## monoclinic LiSrTiF6 [Cc, #9]
r2SCAN+U results
magnetisation: 0.094 T

## NbZn [P21/m]
AM05 results
volume: 16 Å³/atom

## orthorhombic ordered Sn0.25Ge0.125Si0.625 [Imm2, #44]
PET-MAD-S 1.6 (machine-learned potential) results
energy of formation: 0.1 eV/atom

## fluorite CeO2, O_i, at the allowed chemical potentials that minimize its formation energy
r2SCAN with HSE06 band edges results
remark: further charges may be stable
formation energy with Fermi level at valence band top (charge -2): 7.21 eV

## trigonal CaPbTeO6 [P312, #149], lattice parameters set to SrPbTeO6 values
r2SCAN meta-GGA results
bulk modulus: 66 GPa

## tetragonal MgIn2SnAs4 [I-42m, #121], V_In
r2SCAN+rVV10 with HSE06 band edges results
remark: further charges may be stable
zero phonon line (hole capture at charge -3): 0.74 eV
relaxation energy (hole capture at charge -3): 0.10 eV
emission peak if radiative (hole capture at charge -3): 0.64 eV
emission width at 300 K (hole capture at charge -3): 0.17 eV

## tetragonal AgZn2AlTe4 [I-4, #82]
r2SCAN meta-GGA results
volume: 30 Å³/atom

## cubic V2Rh [Fd-3m, #227]
HSE06 hybrid DFT results
Poisson's ratio (Hill average): 0.338
longitudinal speed of sound in a polycrystal: 6.311 km/s
transverse speed of sound in a polycrystal: 3.124 km/s
elastic Debye temperature: 444.7 K